Calculated properties

calcium scandium hafnium oxide (CaSc2HfO6) (R3) by r2SCAN meta-GGA -> volume of the conventional unit cell (hexagonal axes, 30 atoms) 373.5 Å³
TiWSi (Pnma) by r2SCAN meta-GGA -> conventional cell volume 181.9 Å³, number of formula units Z 4
cesium hafnium nitride (CsHf2N3) (P6_3/mmc) by r2SCAN+rVV10 -> conventional cell volume (12 atoms) 181.1 Å³
TiRuCu (I4mm) by r2SCAN+SOC -> volume of the conventional unit cell 82.53 Å³, number of formula units Z 2
indium scandium oxide (InScO3) (R3c) by MACE-MPA-0 (machine-learned potential) -> unit cell volume (hexagonal axes) 378.7 Å³, number of atoms in the cell 30
strontium molybdenum cadmium oxide (Sr2MoCdO6) (Fm-3m) by r2SCAN meta-GGA -> unit cell volume 553.6 Å³, number of formula units Z 4
barium silver gold oxide (Ba2AgAuO4) (C2/m) by OFR2 -> unit cell volume 280.4 Å³, number of formula units Z 2, volume per atom 17.52 Å³
bismuth indium sulfide (BiInS3) (Cmc2_1) by SCAN+rVV10 -> conventional cell volume (20 atoms) 531.8 Å³
NaZnSH (R-3m) by r2SCAN meta-GGA -> unit cell volume (hexagonal axes) 396.2 Å³, number of formula units Z 6
intermetallic ZrTa3Zn2 (Fmm2) by r2SCAN meta-GGA -> unit cell volume (24 atoms) 415.1 Å³, volume per atom 17.29 Å³
hafnium zirconium titanium selenide (HfZr2TiSe8) (P-4m2) by PBEsol+U -> volume of the conventional unit cell (12 atoms) 276.2 Å³, volume per atom 23.01 Å³
terbium ruthenium boride (Tb2RuB6) (Pbam) by r2SCAN meta-GGA -> unit-cell volume (36 atoms) 388.4 Å³
ordered Cu5Sn0.5Ge0.5 (C2/m) by SG4 -> cell volume V 300.0 Å³, number of atoms in the cell 24, volume per atom 12.50 Å³
gallium silicide (GaSi2) (Imm2) by r2SCAN meta-GGA -> volume of the conventional unit cell 241.8 Å³, number of formula units Z 4
Sr8Cd2In2SnSi3 (Fmm2) by r2SCAN meta-GGA -> volume of the unit cell 2104 Å³, number of formula units Z 4, volume per atom 32.88 Å³
Zn3SeS2 (P3m1) by HSE06 hybrid DFT -> unit cell volume 126.1 Å³, number of formula units Z 1
AgIn (Fd-3m) by r2SCAN meta-GGA -> volume of the unit cell (Z = 8) 336.8 Å³, volume per atom 21.05 Å³
strontium yttrium silicide (Sr3Y2Si3) (Pc) by r2SCAN meta-GGA -> cell volume 2429 Å³, number of formula units Z 10, volume per atom 30.36 Å³
intermetallic Zr4CuNi (I422) by MACE-MPA-0 (machine-learned potential) -> unit cell volume (12 atoms) 228.2 Å³
Na3TeF (Pm-3m) by HSE06+D3 -> unit cell volume (Z = 1) 94.35 Å³
beta′-AgZn by DFT (PBE) -> volume of the conventional unit cell (2 atoms) 32.33 Å³
copper molybdenum oxide (Cu3MoO6) (P1) by r2SCAN meta-GGA -> volume of the unit cell 111.6 Å³, number of atoms in the cell 10
ScTi3As2 (I4mm) by r2SCAN+rVV10 -> unit cell volume 200.9 Å³, number of formula units Z 2
Cd3Be2Se5 (Imm2) by DFT (PBEsol) -> cell volume 461.5 Å³, number of atoms in the cell 20